- Sr2Pt4InAs3 [P-4m2, tetragonal]: r²SCAN mean atomic volume 20.7 Å³/atom
- BaS9 [P1, triclinic]: r²SCAN magnetization M 0.00 μB per atom
- ordered Sr0.5Ca0.5PdP [P-3m1, trigonal]: r²SCAN mean atomic volume 20.9 Å³/atom
- 4Ha-NbSe2: r2SCAN+rVV10 bulk modulus 45 GPa [lab value: NbSe2 (P63/mmc): bulk modulus 41 GPa]
- LaPt3As [I4mm]: r²SCAN DOS at E_F 0.47 per eV per atom
- Sr2MgZn2 [C2/c, monoclinic]: r²SCAN enthalpy of formation -0.18 eV atom⁻¹
- Ga3O3(BO3) [P6_3/m, hexagonal]: HSE06 calculated E_g^dir 5.29 eV, calculated fundamental gap including spin–orbit effects 5.15 eV
- Sc3Au2Zn [P4/mmm]: PBEsol minimum optical phonon frequency ω_min at the Γ point (imaginary modes negative) 55.94 1/cm